Calculated properties

When La3 Mn1 Sb5 in P6₃/mcm, No. 193 is calculated with PBEsol, the theoretical density is 7.574 g/cm^3, the average nearest-neighbor distance ⟨d_NN⟩ is 2.971 Å, the lattice parameter along the a axis is 9.405 Å, the c-axis length is 6.185 Å and the ⟨d⟩ from the Mn site to its 8 NNs is 2.854 Å.

We ran r2SCAN on ordered SrCuInSe₁.₅S₁.₅ in Cm, No. 8 and found that its theoretical density is 5.351 g/cm^3, its average nearest-neighbor distance ⟨d_NN⟩ is 2.534 Å, its lattice parameter along the a axis is 12.97 Å, its lattice parameter b is 3.960 Å, its c-axis length is 10.46 Å and its conventional unit-cell parameter β is 91.48 deg.

We ran r²SCAN+rVV10 on Ag2 B1 In1 Se4 in P1, No. 1 and found that its theoretical density is 5.97 g/cm^3 and its cohesive energy is 3.57 eV per atom.

When Be2 Ge2 Hf2 Ta1 in Immm, No. 71 is calculated with r2SCAN, the theoretical density is 11.08 g/cm^3, the cohesive energy is 5.68 eV per atom and the DOS at the Fermi level is 0.25 per eV per atom.

When BeCdSi2Sb4 in I-4 is calculated with r2SCAN, the theoretical density is 5.04 g/cm^3, the energy relative to the most stable decomposition products is 79 meV/atom and the cohesive energy is 3.00 eV per atom.

We ran r²SCAN+rVV10 on amorphous SnO₂–WO₃–ZnO (71 mol% SnO₂, 16 mol% WO₃, 13 mol% ZnO) (remark: a learned potential made the glass) and found that its mass per unit volume is 6.57 g/cm^3.

We ran r2SCAN on Co4IrPtNi2Al8 in Fmm2 and found that its theoretical density is 8.104 g/cm^3, its average nearest-neighbor distance ⟨d_NN⟩ is 2.464 Å, its lattice parameter along the a axis is 5.840 Å, its lattice parameter b is 8.200 Å, its c-axis length is 16.37 Å and its average first-shell bond length around the Co site is 2.600 Å.

When MgAlGeN3 in P21 is calculated with r2SCAN, the theoretical density is 4.08 g/cm^3 and the energy relative to the most stable decomposition products is 17 meV/atom.

We ran PBEsol on Ge3 Nb1 O8 in Cmmm, No. 65 and found that its theoretical density is 6.375 g/cm^3, its average nearest-neighbor distance ⟨d_NN⟩ is 1.987 Å, its lattice parameter along the a axis is 7.579 Å, its c-axis length is 3.085 Å and its ⟨d⟩ from the Ge site to its 8 NNs is 2.109 Å.

When amorphous Ge₁₁.₅As₂₄Se₆₄.₅ (at.%) is calculated with a learned potential, the mass per unit volume is 4.100 g/cm^3, the number of atoms per unit volume is 31.95 atoms/nm³ and the average CN is 2.477.

When In8 W1 in I4/mmm, No. 139 is calculated with r2SCAN, the theoretical density is 8.686 g/cm^3, the average nearest-neighbor distance ⟨d_NN⟩ is 3.044 Å, the lattice parameter along the a axis is 10.14 Å, the c-axis length is 4.095 Å and the ⟨d⟩ from the In site to its 12 NNs is 3.246 Å.

When Ag2 Ni2 O6 Te1 in C2/m, No. 12 is calculated with r²SCAN+U (remark: elastically unstable), the theoretical density is 6.73 g/cm^3.

When Ni1 Pt4 in I4/m, No. 87 is calculated with r2SCAN, the theoretical density is 19.16 g/cm^3, the energy relative to the most stable decomposition products is 35 meV/atom, the cohesive energy is 5.50 eV per atom and the DOS at the Fermi level is 1.18 per eV per atom.

We ran r²SCAN+rVV10 on Pd1 Ta2 Te4 in P3̄m1, No. 164 and found that its theoretical density is 9.54 g/cm^3, its energy relative to the most stable decomposition products is 148 meV/atom, its cohesive energy is 4.74 eV per atom and its DOS at the Fermi level is 0.57 per eV per atom.

When Ta1 Ti2 W3 in P4/mmm, No. 123 is calculated with r2SCAN, the theoretical density is 14.14 g/cm^3, the average nearest-neighbor distance ⟨d_NN⟩ is 2.757 Å, the lattice parameter along the a axis is 3.197 Å, the c-axis length is 9.517 Å and the ⟨d⟩ from the Ti site to its 8 NNs is 2.754 Å.

When Sb5 Y6 in C2/m, No. 12 is calculated with r2SCAN, the theoretical density is 5.46 g/cm^3, the energy relative to the most stable decomposition products is 87 meV/atom, the cohesive energy is 4.61 eV per atom and the DOS at the Fermi level is 0.29 per eV per atom.

When Hf1 La1 O5 Sc1 in C2/m, No. 12 is calculated with r2SCAN, the theoretical density is 6.65 g/cm^3, the energy relative to the most stable decomposition products is 122 meV/atom and the cohesive energy is 7.29 eV per atom.

When Be18Al3CrO24 in P-31m is calculated with r²SCAN+U, the theoretical density is 3.30 g/cm^3 and the energy relative to the most stable decomposition products is 42 meV/atom.

When MnAu4In in P4/mmm is calculated with r2SCAN, the theoretical density is 14.7 g/cm^3.

We ran r2SCAN on ordered Sc₀.₇₅In₀.₂₅N in Cmmm, No. 65 and found that its theoretical density is 5.42 g/cm^3 and its cohesive energy is 5.79 eV per atom.

When ordered In₀.₆Ga₀.₄N in I4̄m2, No. 119 is calculated with r2SCAN, the theoretical density is 6.643 g/cm^3, the average nearest-neighbor distance ⟨d_NN⟩ is 2.050 Å, the lattice parameter along the a axis is 3.381 Å, the c-axis length is 24.22 Å and the ⟨d⟩ from the N site to its 4 NNs is 2.083 Å.

We ran r2SCAN on Mo2 O8 U1 in Pban, No. 50 and found that its theoretical density is 6.08 g/cm^3, its energy relative to the most stable decomposition products is -24 meV/atom and its cohesive energy is 6.17 eV per atom. Measurements on Mo2 O8 U1 (sedovite) find a density of 4.2 g/cm³.

We ran r²SCAN+U on O5 Si1 V2 in Fddd, No. 70 and found that its theoretical density is 3.88 g/cm^3 and its energy relative to the most stable decomposition products is -11 meV/atom.

When Mg1 Sc5 Si1 in C2/c, No. 15 is calculated with r2SCAN, the theoretical density is 2.84 g/cm^3, the energy relative to the most stable decomposition products is 120 meV/atom, the cohesive energy is 3.99 eV per atom and the DOS at the Fermi level is 0.94 per eV per atom.